Computed values

We ran PBEsol on RuCo6 (C2/m) and found that its unit cell volume (14 atoms) is 150.5 Å³. When CaZrN2 (R-3m) is calculated with r²SCAN+rVV10, the unit cell volume (hexagonal axes) is 158.3 Å³, the number of atoms in the cell is 12 and the volume per atom is 13.19 Å³. When YCo₄Ga (F4̄3m, #216) is calculated with r2SCAN, the unit cell volume is 336.2 Å³ and the number of formula units Z is 4. When Pb3SnTi2O9 (P4/mmm) is calculated with r2SCAN, the unit cell volume is 189.8 Å³, the number of formula units Z is 1 and the volume per atom is 12.65 Å³. When NbCd₂Ag (P4/mmm, #123) is calculated with WC, the unit cell volume (4 atoms) is 73.37 Å³ and the volume per atom is 18.34 Å³. When Ba₂SrAlO (P4/mmm, #123) is calculated with r²SCAN+rVV10, the unit cell volume is 153.3 Å³ and the number of atoms in the cell is 5. When Zr2S3Te (Pmn21) is calculated with rev-vdW-DF2, the unit cell volume (12 atoms) is 294.7 Å³ and the volume per atom is 24.56 Å³. We ran r²SCAN+D3(BJ) on HfPtSe4 (P1) and found that its unit cell volume is 565.8 Å³ and its number of atoms in the cell is 24. We ran r²SCAN+rVV10 on Cs₇Sc₁₅S₁₈ (R3̄, #148) and found that its unit cell volume (hexagonal axes) is 3866 Å³ and its number of atoms in the cell is 120. When Ti₃Ag (P6₃/mmc, #194) is calculated with PET-OMAD-S (machine-learned potential), the unit cell volume (8 atoms) is 131.7 Å³ and the volume per atom is 16.46 Å³. We ran r2SCAN on YScAu₂Sn₂ (P3m1, #156) and found that its unit cell volume (Z = 1) is 135.1 Å³ and its volume per atom is 22.52 Å³. When zinc-blende SiGe (F-43m) is calculated with r2SCAN, the unit cell volume is 170.3 Å³ and the number of atoms in the cell is 8.